Computed values

DFT (PBEsol) gives AlCuAuZr [F-43m] (at the lattice parameters of ZrNiCuAl) (remark: doubtful) a mean Fermi velocity ⟨v_F⟩ of 6.479 10⁵ m/s. DFT (PBEsol) gives alpha-Ti [P63/mmc] (+6.75% shear strain between [0001] and [11-20]) a mean Fermi velocity ⟨v_F⟩ of 2.627 10⁵ m/s, a strain energy per atom of 10.00 meV per atom and a shear component of the stress tensor of 2.694 GPa. DFT (PBEsol) gives BiY [Pm-3m] (remark: doubtful) a mean Fermi velocity ⟨v_F⟩ of 3.424 10⁵ m/s. DFT-LDA gives Zn2AgRu [P4/mmm] (at the lattice parameters of RuCuZn2) (remark: doubtful) a mean Fermi velocity ⟨v_F⟩ of 5.644 10⁵ m/s. r2SCAN meta-GGA gives PdIn [Pm-3m] (+3% biaxial strain in the (111) plane) (remark: doubtful) a mean Fermi velocity ⟨v_F⟩ of 10.42 10⁵ m/s and a strain energy per atom of 18.81 meV per atom. DFT-LDA predicts that Zr3Mg [I4/mmm] (remark: doubtful) has a mean Fermi velocity ⟨v_F⟩ of 2.551 10⁵ m/s. DFT-LDA gives AlCuPt2 [Pmmm] (remark: doubtful) a mean Fermi velocity ⟨v_F⟩ of 8.562 10⁵ m/s. HSE06 hybrid DFT gives VRuCoCd [P4mm] (remark: doubtful) a mean Fermi velocity ⟨v_F⟩ of 6.728 10⁵ m/s. LAK predicts that In2CdZr [P4/mmm] (remark: doubtful) has a mean Fermi velocity ⟨v_F⟩ of 8.335 10⁵ m/s. MN12-SX predicts that Pd3Ag [Pm-3m] (remark: doubtful) has a mean Fermi velocity ⟨v_F⟩ of 6.036 10⁵ m/s. HSE06 hybrid DFT predicts that GaPtNiLa [R3m] (remark: doubtful) has a mean Fermi velocity ⟨v_F⟩ of 5.719 10⁵ m/s.